Simulation summary

the Hf-Be compound HfBe13 (Fm-3c) was studied in r²SCAN, where its N(EF) equals 0.18 per eV per atom.
Electrons in NbO2F (niobium dioxyfluoride) (Ima2) was studied in HSE06+SOC, where its Seebeck coefficient (1e+18 cm⁻³ doping, 900 K) equals -700 μV K⁻¹, its Seebeck coefficient (1e+19 cm⁻³ doping, 900 K) equals -502 μV K⁻¹, its Seebeck coefficient (1e+20 cm⁻³ doping, 900 K) equals -304 μV K⁻¹ and its Seebeck coefficient (1e+21 cm⁻³ doping, 900 K) equals -121 μV K⁻¹.
Within r²SCAN, Mn3NiAs4 (manganese nickel arsenide) (P2/m) (remark: metallic, and in good metals electrons carry most of the heat) is found to have a TD of 323 K and a minimum lattice thermal conductivity of 0.79 W/(m·K).
Within r²SCAN, the Ca-Pd-Pt-Sn compound Ca2PdPtSn4 (Amm2) is found to have a volume of 23 A^3/atom.